DFT results

When an InGaP (In content 87.5%)/InP heterostructure grown on InP(001) is calculated with HSE06+SOC, the ΔEc (InP relative to In0.875Ga0.125P) is -0.00769 eV, the ΔEv (In0.875Ga0.125P relative to InP) is 0.0466 eV, the theoretical band gap Eg of In0.875Ga0.125P is 1.35 eV and the theoretical band gap Eg of InP is 1.38 eV.
We ran HSE06+SOC on an Al0.3125Ga0.6875As0.5Sb0.5/InP heterostructure grown on InP(001) and found that its ΔEc (InP relative to Al0.3125Ga0.6875As0.5Sb0.5) is -0.458 eV, its ΔEv (Al0.3125Ga0.6875As0.5Sb0.5 relative to InP) is 0.691 eV, its theoretical band gap Eg of Al0.3125Ga0.6875As0.5Sb0.5 is 1.15 eV and its theoretical band gap Eg of InP is 1.38 eV.
We ran a dielectric-dependent hybrid+SOC on a β-Al0.25In0.25Ga1.5O3/β-AlIn0.25Ga0.75O3 heterostructure grown on β-Ga2O3(−201) and found that its ΔEc (β-AlIn0.25Ga0.75O3 relative to β-Al0.25In0.25Ga1.5O3) is 0.502 eV, its theoretical band gap Eg of β-Al0.25In0.25Ga1.5O3 is 5.05 eV and its theoretical band gap Eg of β-AlIn0.25Ga0.75O3 is 5.75 eV.
When a Hg0.3125Zn0.625Cd0.0625S0.625Se0.375/Hg0.3125Zn0.6875S0.9375Se0.0625 heterostructure grown on ZnSe(110) is calculated with HSE06+SOC, the ΔEc (Hg0.3125Zn0.6875S0.9375Se0.0625 relative to Hg0.3125Zn0.625Cd0.0625S0.625Se0.375) is 0.0312 eV, the ΔEv (Hg0.3125Zn0.625Cd0.0625S0.625Se0.375 relative to Hg0.3125Zn0.6875S0.9375Se0.0625) is 0.166 eV, the theoretical band gap Eg of Hg0.3125Zn0.625Cd0.0625S0.625Se0.375 is 1.69 eV and the theoretical band gap Eg of Hg0.3125Zn0.6875S0.9375Se0.0625 is 1.88 eV.